Simulation summary

Fe3SiH (Pm-3m) by r²SCAN → net moment 7.5 μB/formula unit